* PtBaCl$_{4}$ in I-4m2: r2SCAN+rVV10 energy separation ΔE to the next valence band 0.00 eV
* RhAc$_{2}$Si$_{3}$ in Fmmm: DFT-r2SCAN Rh–Si nearest-neighbor distance 2.43 Å, shortest Si–Si bond length 2.44 Å, Ac–Rh nearest-neighbor distance 3.32 Å, Ac–Si nearest-neighbor distance 3.32 Å
* fcc rhodium, [110] axis strained uniaxially by +2%: DFT-r2SCAN DOS near E$_{F}$ (about ±0.2 eV) 1.293 states/eV per atom, mean magnitude of the group velocity on the Fermi surface 6.158 10⁵ m/s, strain energy 7.150 meV per atom, uniaxial stress σ (positive in tension) 7.888 GPa
* BiCoO$_{5}$As in P-1: r2SCAN+U EFG tensor eigenvalue V$_{zz}$ for Bi -77.2 ×10²¹ V/m², EFG asymmetry parameter η at the Bi site 0.36, absolute value of eQV_zz/h at the bismuth nucleus 787 MHz, highest pure quadrupole resonance frequency of bismuth 130 MHz, EFG tensor eigenvalue V$_{zz}$ for Co -8.38 ×10²¹ V/m², EFG asymmetry parameter η at the Co site 0.85
* Pt$_{3}$Ta$_{5}$ in Cmmm: DFT-r2SCAN E$_{form}$ -0.49 eV per atom
* Ir$_{4}$Sr$_{2}$SbAs$_{3}$ in P-4m2: DFT-r2SCAN hyperbolic bandwidth 0.00 eV, avg. Im ε$_{inter}$ for λ from 800 to 2500 nm 30
* marcasite-type nickel diselenide in Pnnm: r2SCAN+rVV10 maximum atomic magnetic moment μ$_{max}$ 1.15 μB, net magnetization 0.00 T, energy of the lowest non-ferromagnetic order relative to the ferromagnetic state -139 meV per magnetic atom
* Mn4Co3Ni in Amm2: PET-OMat-S (machine-learned potential) lowest zone-center optical phonon frequency (negative if imaginary) 79.38 cm-1
* ZnAg$_{11}$Sr in C2/m: DFT-r2SCAN (remark: metallic, and in good metals electrons carry most of the heat) Pugh's ratio B/G 3.42, longitudinal acoustic velocity 3.58 km/s, shear wave velocity 1.64 km/s, mean acoustic wave velocity 1.85 km/s, Debye temperature T$_{D}$ 207 K, minimal lattice thermal conductivity (k$_{min}$) 0.54 W/mK
* In$_{3}$Cu$_{2}$Ti$_{3}$ in P-62m, (0001) in-plane biaxial strain of +0.8%: DFT-HSE06 magnetic moment 0.12 μ_B/atom
* GaAg$_{2}$Sr$_{2}$ in C2/c, (100) slab, thickness t = 10.0 Å: DFT-PBEsol surface energy γ 0.62 J/m2
* Na4AgVCl8 in Cmmm: r2SCAN+U+rVV10 volume per atom 23.7 Å3/atom
* C$_{14}$H$_{12}$Br$_{2}$N$_{8}$O$_{4}$Pd in P-1: DFT-HSE06 computed E$_{g}$ 2.69 eV
* LaPt2Au4 in I4/mmm: DFT-r2SCAN E$_{form}$ -0.51 eV per atom
* BiSnCa$_{2}$N in P4/mmm: DFT-r2SCAN σ$_{abs}$/V for a small spherical nanoparticle in water at λ = 400–700 nm 21 μm²/μm³, σ$_{abs}$/V for a small spherical nanoparticle in water at λ = 700–1350 nm 5.9 μm²/μm³
* PtSmP in P-6m2: DFT-r2SCAN number of electrons in occupied 5d states per Sm atom 2.1, samarium 5d band centre (filled states only, Fermi level at zero) -3.10 eV, number of electrons in occupied 5d states per Pt atom 9.0, platinum 5d band centre (filled states only, Fermi level at zero) -3.89 eV, number of electrons in occupied 3p states per P atom 3.8, phosphorus 3p band centre (filled states only, Fermi level at zero) -3.96 eV
* tetragonal MoSi$_{2}$(101)/hexagonal LaSeF(10-10): r2SCAN+rVV10 shortest interatomic distance across the interface 1.81 Å, interface dipole potential step ΔV 1.63 eV
* zinc-blende ZnTe(111)B/trigonal Mg$_{4}$Ta$_{2}$O$_{9}$(0001) interface: r2SCAN+rVV10 with HSE06 band edges valence band offset ΔE$_{v}$ (positive if lower in the substrate) 2.81 eV, conduction band offset ΔE$_{c}$ (positive if lower in the substrate) -1.04 eV
* gamma′-AlCo$_{3}$: optB88-vdW DOS near E$_{F}$ (about ±0.4 eV) 1.537 states/eV per atom, electron spin polarization in an energy window around E$_{F}$ -66.56 %, max. atomic spin moment m$_{s}$ 1.299 μB
* NbZrP in Pnma: DFT-r2SCAN imaginary part of the interband dielectric function at 3 eV 14, imaginary part of the interband dielectric function at 5 eV 12
* NdCsS$_{2}$ in R-3m: r2SCAN and r2SCAN+rVV10 highest polar LO phonon frequency 282 cm-1
* LaFeZr2N4 in Cmcm: DFT-r2SCAN d ln M/d ln V 0.89, modulus of hydrostatic compression 196 GPa
* CdErCsTe$_{3}$ in Cmcm, tellurium monovacancy, 8f (0, 0.38, 0.54), growth conditions giving the lowest defect formation energy: r2SCAN+rVV10 with HSE06 band edges (remark: further charges may be stable) E$_{form}$ (E$_{F}$ at midgap) 1.42 eV
* AuRhSr$_{6}$ in C2/m: r2SCAN+rVV10 daylight transmittance of a 10 nm film 52 %, hyperbolic bandwidth 0.00 eV, avg. Im ε$_{inter}$ for λ from 800 to 2500 nm 29